Computed values

ZrReSi in Pnma by r2SCAN meta-GGA -> unit cell volume (12 atoms) 197.4 Å³
SrCaMgP2 in Cmc2_1, No. 36 by r2SCAN+rVV10 -> unit cell volume 492.4 Å³, number of formula units Z 4
GaSeBr in Pmn2_1, No. 31 by r2SCAN+rVV10 -> unit cell volume (6 atoms) 164.1 Å³, volume per atom 27.35 Å³
Cu2Al2TeS3 in C2, No. 5 by r2SCAN meta-GGA -> unit cell volume 325.0 Å³, number of formula units Z 2
NbIr2 in Cmcm by SevenNet-0 (machine-learned potential) (remark: doubtful: it relaxed to a cell whose proportions differ from the given one's by over 8%) -> unit cell volume (Z = 4) 187.9 Å³
ZrTiTe4 in P2/m, No. 10 by rev-vdW-DF2 -> unit cell volume (6 atoms) 168.7 Å³
MgCd2HgS4 in P3m1 by TM -> unit cell volume 197.2 Å³, number of formula units Z 1
InSeI in C2/m by HSE06+D3(BJ) -> unit cell volume 389.4 Å³, number of atoms in the cell 12, volume per atom 32.45 Å³
Sc2AlN3 in I4/mmm, No. 139 by SevenNet-l3i5 (machine-learned potential) -> unit cell volume (12 atoms) 127.9 Å³, volume per atom 10.66 Å³
AuSnBO4 in P2_1/c, No. 14 by r2SCAN+rVV10 -> unit cell volume 631.7 Å³, number of atoms in the cell 56, volume per atom 11.28 Å³
rutile TiO2 in P42/mnm by PBE+D3(BJ)-ATM -> unit cell volume (Z = 2) 62.90 Å³
La3Ru2Ge3 in C2/m, No. 12 by PET-OMAD-S (machine-learned potential) -> unit cell volume 362.2 Å³, number of formula units Z 2, volume per atom 22.64 Å³
TaNbPt in Fmmm by DFT (PBEsol) -> unit cell volume 415.8 Å³, number of formula units Z 8, volume per atom 17.32 Å³
Fe9O10 in P-1, No. 2 by r2SCAN+U -> unit cell volume (Z = 1) 198.4 Å³, volume per atom 10.44 Å³
InPdF3 in Pm-3m, No. 221 by r2SCAN meta-GGA -> unit cell volume 77.97 Å³, number of atoms in the cell 5, volume per atom 15.59 Å³
NaIn2Sn3 in P-3m1, No. 164 by r2SCAN+rVV10 -> unit cell volume (Z = 1) 154.7 Å³
Fe3GaAl2 in P4/mmm, No. 123 by PET-OMat-S (machine-learned potential) -> unit cell volume 71.77 Å³, number of atoms in the cell 6
1T-NbTe2 in P-3m1, No. 164 by DFT-LDA -> unit cell volume 74.70 Å³, number of atoms in the cell 3
Fe2Pd8Ir in C2/m, No. 12 by MACE-MPA-0 (machine-learned potential) -> unit cell volume (Z = 2) 325.5 Å³
Nb3Ni20C6 in Fm-3m by DFT (PBE) -> unit cell volume (116 atoms) 1161 Å³, volume per atom 10.01 Å³
Si4Ge3 in C2/m, No. 12 by DFT (PBE) -> unit cell volume 278.1 Å³, number of atoms in the cell 14
Mo2WSe3Te3 in Cm, No. 8 by PET-OMat-S+D3(BJ) (machine-learned potential) -> unit cell volume 393.2 Å³, number of formula units Z 2
Ca2MgPtPd in Imm2, No. 44 by DFT (PBE) -> unit cell volume 227.6 Å³, number of atoms in the cell 10
SnGeSi2O8 in C2, No. 5 by rigid-ion Morse (force field) -> unit cell volume 469.2 Å³, number of formula units Z 2
C6H4F4Br2As2 in P-1, No. 2 by PET-MAD-S 1.6+D3(BJ) (machine-learned potential) -> unit cell volume 295.2 Å³, number of atoms in the cell 18
HfTi3O8 in Cm by PET-MAD-S 1.6+D3(BJ) (machine-learned potential) -> unit cell volume (24 atoms) 299.7 Å³
Zn2SeTe in I-42m, No. 121 by PET-OMAD-S (machine-learned potential) -> unit cell volume 802.4 Å³, number of formula units Z 8
Ba2I3Br in P-3m1, No. 164 by r2SCAN meta-GGA -> unit cell volume 241.6 Å³, number of atoms in the cell 6
Li2TiO3 in Cmc21 by r2SCAN meta-GGA -> unit cell volume (24 atoms) 264.5 Å³
K2AlGaSe4 in P1, No. 1 by DFT (PBEsol) -> unit cell volume 702.7 Å³, number of formula units Z 3, volume per atom 29.28 Å³
Nb2Pd8Ga in Immm, No. 71 by r2SCAN meta-GGA -> unit cell volume (Z = 2) 343.6 Å³, volume per atom 15.62 Å³
Sr3Ga2O6 in R-3c, No. 167 by r2SCAN meta-GGA -> unit cell volume (hexagonal axes) 865.3 Å³, number of atoms in the cell 66, volume per atom 13.11 Å³